Computed values

DFT (r2SCAN) gives molybdenum pentoxide (Mo2O5) (No. 65) a volume of the unit cell of 182.7 Å³ and a number of formula units Z of 2.
DFT (r2SCAN) gives Be2 Zr1 (No. 191) a volume of the unit cell (3 atoms) of 40.95 Å³.
DFT (PBE) predicts that rock-salt YSb (Fm-3m) has a volume of the unit cell of 240.4 Å³ and a number of formula units Z of 4.
PET-OMat-S (machine-learned potential) gives Co2 Pd3 Si10 (No. 71) a volume of the unit cell (30 atoms) of 442.1 Å³ and a volume per atom of 14.74 Å³.